Computed values

According to PET-OMat-S (machine-learned potential), orthorhombic intermetallic Pd$_2$LiCd$_5$ in Cmmm has a cell volume V (Z = 2) of 298.3 Å³.
At the r²SCAN+rVV10 level, cubic cesium mercury telluride (Cs$_2$HgTe) in Fm$\bar{3}$m shows a cell volume V of 694.2 Å³, a number of formula units Z of 4 and a volume per atom of 43.39 Å³.
According to r²SCAN+rVV10, C15H11BrO in P-1 has a conventional cell volume (56 atoms) of 566.2 Å³.
At the HSE06+D3 level, rhombohedral InSeBr in R3m shows a unit cell volume (hexagonal axes) of 244.5 Å³ and a number of formula units Z of 3.
At the DFT-PBEsol level, tetragonal lithium copper gallium sulfide (LiCuGa$_2$S$_4$) in I$\bar{4}$2m shows a volume of the unit cell (16 atoms) of 300.0 Å³.
At the PET-MAD-S 1.6 (machine-learned potential) level, orthorhombic Hf$_2$Ti$_2$CN$_3$ in Pmmm shows a cell volume of 86.90 Å³ and a number of formula units Z of 1.
According to r²SCAN+rVV10, trigonal intermetallic Cr$_2$SnBi$_4$ in P$\bar{3}$m1 has a unit cell volume of 2136 Å³ and a number of atoms in the cell of 77.
At the MACE-MPA-0 (machine-learned potential) level, Ag2CaPbCl6 in R3 shows a unit cell volume (hexagonal axes, Z = 3) of 838.7 Å³.
According to optB88-vdW, ReSi in P213 has a unit-cell volume (Z = 4) of 111.6 Å³.
At the PET-OMAD-S (machine-learned potential) level, trigonal MgGeSb$_2$ in P3m1 shows a unit cell volume (Z = 1) of 126.1 Å³.
According to revPBE+D3(BJ), trigonal Al$_4$SeS$_3$ in P3m1 has a cell volume V of 172.3 Å³ and a number of formula units Z of 1.
According to HISS, monoclinic intermetallic Ag$_6$Ga in C2/m has a conventional cell volume of 244.1 Å³ and a number of atoms in the cell of 14.
According to r²SCAN+U, orthorhombic barium copper oxide (BaCu$_2$O$_4$) in Pnma has a cell volume V of 438.5 Å³ and a number of atoms in the cell of 28.
According to r²SCAN+rVV10, monoclinic nickel scandium telluride (Ni$_2$Sc$_2$Te$_5$) in C2/m has a conventional cell volume of 466.6 Å³ and a number of atoms in the cell of 18.
According to PET-OMAD-S (machine-learned potential), orthorhombic AgTlSSe in I2$_1$2$_1$2$_1$ has a unit cell volume (16 atoms) of 425.0 Å³.
At the DFT-PBEsol level, tetragonal intermetallic MgPt$_2$Al in I4/mmm shows a cell volume V of 117.2 Å³ and a number of formula units Z of 2.
At the DFT-PBEsol level, white tin (Sn) shows a unit cell volume of 107.5 Å³ and a number of atoms in the cell of 4.
According to DFT-HSE06, trigonal cobalt zinc silicide (Co$_2$Zn$_2$Si) in P$\bar{3}$m1 has a cell volume of 63.62 Å³ and a number of formula units Z of 1.
According to r²SCAN+rVV10, orthorhombic rubidium telluride (Rb$_2$Te$_2$) in Pbam has a unit cell volume (Z = 4) of 620.0 Å³ and a volume per atom of 38.75 Å³.
According to DFT-PBE, arsenopyrite-type CoSb$_2$ has a unit cell volume (12 atoms) of 244.9 Å³.
At the PET-OMAD-S+D3(BJ) (machine-learned potential) level, monoclinic Sn$_4$S$_3$Se$_5$ in Cm shows a conventional cell volume (24 atoms) of 542.3 Å³.
According to r²SCANh, cubic SrTiO$_3$ has a cell volume V (Z = 1) of 59.10 Å³.
According to r²SCAN+D3(BJ), RbKLi2Se2 in P4mm has a volume of the conventional unit cell of 148.7 Å³ and a number of atoms in the cell of 6.
According to r²SCAN+D3(BJ), orthorhombic C$_6$H$_3$I$_3$ in P2$_1$2$_1$2$_1$ has a unit cell volume of 898.4 Å³, a number of formula units Z of 4 and a volume per atom of 18.72 Å³.